According to hybrid DFT (HSE06), B6CrH16 (P-1) has a calculated minimum direct band gap of 3.46 eV.
According to DFT (r2SCAN), BPtRh2Sc (P4/mmm) has an optical dielectric constant (real part, 633 nm) of 11 and an absorptive part ε_2 of the complex permittivity for 633 nm light of 27.
According to r2SCAN+rVV10, BaGeP2 (C2/c) has an elastic stiffness constant C46 of 0.5 GPa.
At the hybrid DFT (HSE06) level, Pd2PtSn (P4/mmm) (under biaxial strain of -4.5% in the (001) plane) shows a lowest ω_opt(Γ) (< 0 if imaginary) of 77.10 cm-1.
According to r2SCAN+rVV10, Au2Te4W (I-42m) has a heat of formation of 0.02 eV atom⁻¹.
According to r2SCAN+DMFT at 600 K with a fixed double counting, paramagnetic, GeSb2Ti4 (I4/mcm) has an E_g (DMFT, paramagnetic) of 0.0 eV, a DMFT mass enhancement of 1.27, a γ_DMFT per f.u. of 18.1 mJ/(mol K²), a maximum instantaneous local moment along a single axis (DMFT) of 1.63 μB and a DMFT long-time local moment along one axis in the paramagnetic state, maximum over sites of 0.25 μB.
According to DFT (r2SCAN), ordered BaIn0.5Al3.5 (P-4m2) (remark: metallic, and in good metals electrons carry most of the heat) has a B/G ratio of 1.47, a longitudinal wave speed c_L of 5.04 km s⁻¹, a shear wave velocity of 3.01 km s⁻¹, an average sound velocity of 3.33 km s⁻¹, a characteristic Debye temperature Θ of 342 K and an amorphous limit of the lattice thermal conductivity of 0.73 W/(m K).
At the hybrid DFT (HSE06) level, ordered RbI0.5Cl0.5 (R-3m) shows a calculated minimum direct band gap of 4.88 eV, a calculated band gap including spin-orbit coupling of 4.54 eV and a calculated E_g^dir (with SOC) of 4.54 eV.
According to DFT (PBEsol), Co4Ir3Ru (Pmmm) has a calculated energy gap of 0.00 eV.
According to PBE0, rock-salt TaC (Fm-3m) has a stiffness matrix element C33 of 818 GPa, a stiffness matrix element C44 of 197 GPa and a stiffness matrix element C66 of 197 GPa. In the lab, it shows a C44 of 190 GPa (B1, single crystal, neutron data).
At the DFT (r2SCAN) level, AgO4Y2 (I4/mmm) (remark: metallic, and in good metals electrons carry most of the heat) shows a B/G ratio of 3.58, a longitudinal wave speed c_L of 5.71 km s⁻¹, a shear wave velocity of 2.58 km s⁻¹, an average sound velocity of 2.91 km s⁻¹, a characteristic Debye temperature Θ of 365 K and an amorphous limit of the lattice thermal conductivity of 1.1 W/(m K).
At the DFT (r2SCAN) level, Ba5N6Si2 (P212121) shows a conduction-band density-of-states effective mass of 0.85 mₑ, an effective density of states in the conduction band at 300 K of 2e+19 per cm³, an energy separation to the next conduction band of 0.08 eV, a m_h of 5.5 mₑ, a hole DOS mass m_dh of 8.8 mₑ and a valence band effective density of states N_v at 300 K of 6.5e+20 per cm³.
At the r2SCAN+U level, ordered Sr0.75Ca0.25FeO3 (Amm2) shows a N_4d(E_F) of Sr in states/(eV·Sr atom) of 0.002, a N_3d(E_F) of Ca in states/(eV·Ca atom) of 0.003, a N_3d(E_F) of Fe in states/(eV·Fe atom) of 0.12 and a N_2p(E_F) of O in states/(eV·O atom) of 0.14.
At the r2SCAN+rVV10 with HSE06 band edges level, substitutional tantalum on the hafnium site (TaHf) in hafnium(IV) sulfide (P63/mmc) (remark: further charges may be stable) shows a zero-phonon line (ZPL) for hole capture at q = 0 of 1.21 eV, a relaxation energy for hole capture in charge state 0 of 0.30 eV, a mean energy of the phonons coupled to hole capture by a centre of charge 0 of 33 meV, a lower bound on the Huang–Rhys factor S for hole capture in charge state 0 of 9.3, a ΔE_b (classical, nonradiative hole capture, q = 0) of 0.68 eV and a vertical emission energy for radiative hole capture by the 0 state of 0.91 eV.
According to DFT (r2SCAN), HfMo2Nb6 (C2/m) has a bulk elastic modulus of 179 GPa.
At the DFT (r2SCAN) level, CrPt8 (I4/mmm) shows an optical dielectric constant (real part, 633 nm) of -17 and an absorptive part ε_2 of the complex permittivity for 633 nm light of 24.
At the DFT (r2SCAN) level, FePd4Cu3 (P4/mmm) shows a net magnetic moment μ of 0.51 μB per atom.
According to DFT (r2SCAN), MoZn2 (Cmcm) has a heat of formation of 0.13 eV atom⁻¹.
According to DFT (r2SCAN), the (0001) surface of TaRu7 (P-6m2) (ending in 4 Ru over TaRu3) has a work function φ of 4.71 eV.
At the r2SCAN + SOC level, n-type carriers in GaC4N2H4Cl3 (C2/c) shows a Seebeck coefficient at 900 K and a carrier concentration of 1e+18 cm⁻³ of -760 μV/K, a Seebeck coefficient at 900 K and a carrier concentration of 1e+19 cm⁻³ of -562 μV/K, a Seebeck coefficient at 900 K and a carrier concentration of 1e+20 cm⁻³ of -363 μV/K and a Seebeck coefficient at 900 K and a carrier concentration of 1e+21 cm⁻³ of -160 μV/K.
According to DFT (r2SCAN), TaRh3 on GaAs(001) has an interfacial energy γ of 0.71 J m⁻².
According to r2SCAN+rVV10, CaGaSb (Pnma) has a V_zz(Ca) of 0.79 ×10²¹ V/m², an EFG asymmetry parameter η at the Ca site of 0.80, a Ca quadrupolar coupling magnitude of 0.781 MHz, a frequency of the uppermost Ca NQR line of 0.156 MHz, a V_zz(Ga) of -4.56 ×10²¹ V/m² and an EFG asymmetry parameter η at the Ga site of 0.42.
According to r2SCAN+rVV10, substitutional gallium on the zinc site (GaZn) (site 2 of 2) in GeMgRh4Zn2 (P4/mmm) (substitution level 1/8) has an energy of substitution of -0.76 eV.
At the r2SCANh level, GaN48Ta24Y7 (Cm) shows a calculated energy gap of 1.41 eV.